Ti2MoC2Si [P63mc] by r2SCAN => mean atomic volume 11.8 Å³ per atom
Sn2IrLa2 [C2/m, #12] by r2SCAN => interband imaginary permittivity ε″ at 0.5 eV 36, interband imaginary permittivity ε″ at 0.75 eV 28, interband imaginary permittivity ε″ at 1 eV 21, interband imaginary permittivity ε″ at 1.25 eV 18, interband imaginary permittivity ε″ at 1.5 eV 17, interband imaginary permittivity ε″ at 2 eV 19
CoMnTiSi [F-43m, #216], at T = 600 K by r2SCAN => frequency ω at which the normalized cumulative κ_L reaches 50% 197 cm-1, frequency ω at which the normalized cumulative κ_L reaches 90% 306 cm-1
Ta4Mn3Fe [Pmmm] by r2SCAN => magnetic moment on the iron atom 1.37 μB
La2Si2O7 [C2/m, #12], at 10 GPa by GW (G0W0@HSE06) => onset energy of strong light absorption (abs. coeff. 10/μm) 8.117 eV, power reflection coefficient at 589 nm 7.316 %, RI at 589 nm 1.742, extinction coefficient at 589 nm 0.000, RI at 193 nm 1.935, extinction coefficient at 193 nm 0.000; vs experiment: La2Si2O7 (phase not stated) at ambient pressure: refractive index 1.762 (at 589 nm, greatest principal value)
MnBiRbF6 [P312, #149] by r2SCAN+U => magnetic moment on the manganese atom 4.28 μB
ZrOS [P213] by the study of doping limits (r2SCAN, against HSE06's band edges) => n-type doping limit (E_CBM − E_F) -0.21 eV, p-type Fermi level limit above E_v 0.52 eV
GdPSeS3 [P21/m, #11] by r2SCAN+rVV10 => NN P–S separation 2.00 Å, NN P–Se separation 2.23 Å, NN Gd–S separation 2.75 Å
AmOCl [P4/nmm, #129], (100) surface plane, film thickness 7.9 Å by r2SCAN => surface electron affinity χ 4.10 eV
SnAlPt2Ca [P4/nmm, #129], +2% uniaxial deformation along [110] by CHGNet 0.3.0 (machine-learned potential) => strain energy 0.306 meV/atom, uniaxial normal stress (compression negative) 0.279 GPa
Pa2CeRb3Te6 [C2/m, #12] by r2SCAN+rVV10 => magnetisation μ_0M 0.13 T, DOS spin polarization at E_F 97 %
In7Ni2Mg3 [Cmmm, #65] by r2SCAN => volumetric mass density 6.44 g/cm3
La2Se3O10 [C2/c, #15], temperature: 300 by Boltzmann equation in PET-MAD, on a structure that the potential relaxed and DFT didn't => relative weight of the Wigner coherence term in κ_lat at 300 K (BTE with an ML interatomic potential) 23.34 %, 4-phonon scattering normalised by total scattering for heat-transporting modes at 300 K (phonon Boltzmann equation, MLFF) 4.5 %, cutoff MFP giving half of the total lattice thermal conductivity at 300 K by the BTE with a machine-learned force field 11.1 nm, κ_L along a at 300 K (MLIP, BTE) 1.44 W/mK, MLIP-based phonon thermal conductivity in the b direction at 300 K from Boltzmann transport theory 1.58 W/mK, MLIP-based BTE lattice thermal conductivity along c at 300 K 1.37 W/mK
ScTaPd2Sn2 [Pmn21] by HSE06 => calculated band-gap energy 0.60 eV
MnAgTe3 [R-3, #148] by r2SCAN+rVV10 => mean atomic volume 26.3 Å³ per atom
CrCa3N4 [Pnma, #62] by r2SCAN+SOC => intrinsic S at T = 900 K (DOS scattering model) -167 uV/K
Ni2MnLa [R-3m, #166] by r2SCAN => slope of ln(magnetic moment) vs. ln(volume) 0.45, K 82.1 GPa
Sc0.5Mn0.5Se [Fm-3m], random alloy by r2SCAN => alloy mixing energy E_mix 18.6 meV/atom, symmetric Margules parameter W 0.148 eV per shared site, volumetric mass density 5.31 g/cm3, V/V_Vegard − 1 0.2 %
Ta6ScC3S6 [C2/m, #12] by r2SCAN => plasma energy ħω_p 3.78 eV, Fermi velocity v_F (rms) 6.16 ×10⁵ m/s, resistivity–mean free path product (ρλ) 22.4 ×10⁻¹⁶ Ω m², lowest plasma frequency ω_p 1.18 eV, plasma frequency along the direction where it is highest 4.59 eV, resistivity × MFP along the best axis 15.5 ×10⁻¹⁶ Ω m²
Ir3ScBa4O12 [R-3m, #166] by r2SCAN => N(E_F) 0.38 per eV per atom
MoP [P-6m2], +2.4% uniaxial strain along [1-100] by PBEsol => softest optical mode frequency at q = 0 (negative if unstable) 401.0 cm-1
LaLi2KI6 [R3, #146] by r2SCAN+rVV10 => absolute value of the nuclear quadrupole coupling constant of lanthanum 11.1 MHz, highest zero-field quadrupole resonance frequency of the La nuclei 2.39 MHz
Zr2MgN3 [P-3m1, #164] by r2SCAN => room-temperature resistivity 64.8 μΩ cm
SnSr2 [Pnma, #62], Na_{Sr}, 4c position, (x, y, z) = (0.15, 0.25, 0.57) by r2SCAN with HSE06 band edges => E(0/−1) - E_VBM 0.01 eV, E_CBM - E(0/−1) 0.58 eV
Cu2Se3 [Fdd2, #43] by r2SCAN => N(E_F) 0.35 per eV per atom
Ag2MgGeTe4 [Pc] by r2SCAN+rVV10 => bulk modulus K 43 GPa
Na3CeAc2S6 [C2/m] by r2SCAN+rVV10 => magnetisation μ_0M 0.037 T
Sr2PdAuGa4 [Amm2] by r2SCAN => elastic tensor component C11 85.4 GPa, elastic tensor component C12 60.0 GPa, elastic tensor component C13 23.4 GPa, elastic tensor component C22 122 GPa, elastic tensor component C23 37.9 GPa, elastic tensor component C33 75.8 GPa
Al2PtFe [P4/mmm, #123] by PBEsol => bulk modulus K 201 GPa
Ca5Si3 [I4/mcm, #140], conduction electrons by HSE06+SOC => thermopower at 600 K for a doping level of 1e+18 cm⁻³ -10 uV/K, thermopower at 600 K for a doping level of 1e+19 cm⁻³ -11 uV/K, thermopower at 600 K for a doping level of 1e+20 cm⁻³ -27 uV/K, thermopower at 600 K for a doping level of 1e+21 cm⁻³ -43 uV/K
Na2Ba2B10O19H2 [C2, #5], (10-1) surface plane, terminated by OH (out of BOH) over O, BaBO2, B, B (out of BOH) and BO2, from the bulk band edges by HSE06 => surface ionization potential 7.33 eV
AuCrS2 [R-3m], (01-15) surface, ending in half a plane of Au over S, from the bulk band edges by HSE06 => surface electron affinity χ 4.15 eV